{"compound": "LiPTeO₅", "space_group": "P-1, triclinic", "method": "r²SCAN", "field gradient Vzz (Te) [×10²¹ V/m²]": -54.9, "field gradient's asymmetry (Te)": 0.22}
{"compound": "Cs₂PbCuF₆", "space_group": "I4/mmm, tetragonal", "method": "r²SCAN+U", "field gradient Vzz (Cu) [×10²¹ V/m²]": -24.3, "field gradient's asymmetry (Cu)": 0.00, "quadrupole coupling size (Cu) [MHz]": 129, "highest NQR line (Cu) [MHz]": 64.6}
{"compound": "LaRhPtGe₂", "space_group": "P4/nmm, tetragonal", "method": "r²SCAN", "field gradient Vzz (La) [×10²¹ V/m²]": 4.06, "field gradient's asymmetry (La)": 0.00, "quadrupole coupling size (La) [MHz]": 20.2, "highest NQR line (La) [MHz]": 4.33, "field gradient Vzz (Rh) [×10²¹ V/m²]": -0.89, "field gradient's asymmetry (Rh)": 0.00}
{"compound": "Ti4AuGeN2", "space_group": "P-6m2", "method": "r²SCAN", "field gradient Vzz (Ge) [×10²¹ V/m²]": -20.1, "field gradient's asymmetry (Ge)": 0.00, "quadrupole coupling size (Ge) [MHz]": 95.3, "highest NQR line (Ge) [MHz]": 15.9, "field gradient Vzz (N) [×10²¹ V/m²]": -0.14, "field gradient's asymmetry (N)": 0.00}
{"compound": "Sr₂Mg₂Zn", "space_group": "C2/c, monoclinic", "method": "r²SCAN", "field gradient Vzz (Sr) [×10²¹ V/m²]": -1.08, "field gradient's asymmetry (Sr)": 0.80, "quadrupole coupling size (Sr) [MHz]": 8.00, "highest NQR line (Sr) [MHz]": 1.26, "field gradient Vzz (Mg) [×10²¹ V/m²]": -0.65, "field gradient's asymmetry (Mg)": 0.90}
{"compound": "CuInZrSe3", "space_group": "Cmcm", "method": "r²SCAN", "field gradient Vzz (Cu) [×10²¹ V/m²]": 0.82, "field gradient's asymmetry (Cu)": 0.27, "quadrupole coupling size (Cu) [MHz]": 4.36, "highest NQR line (Cu) [MHz]": 2.20, "field gradient Vzz (In) [×10²¹ V/m²]": 1.28, "field gradient's asymmetry (In)": 0.94}
{"compound": "Ca2MgGa2", "space_group": "C2/m", "method": "r²SCAN", "field gradient Vzz (Mg) [×10²¹ V/m²]": -0.51, "field gradient's asymmetry (Mg)": 0.55, "quadrupole coupling size (Mg) [MHz]": 2.44, "highest NQR line (Mg) [MHz]": 0.694}
{"compound": "CsDy₂Cu₃S₅", "space_group": "Cmcm, orthorhombic", "method": "r²SCAN", "field gradient Vzz (Cs) [×10²¹ V/m²]": 10.0, "field gradient's asymmetry (Cs)": 0.62, "quadrupole coupling size (Cs) [MHz]": 0.833, "highest NQR line (Cs) [MHz]": 0.171}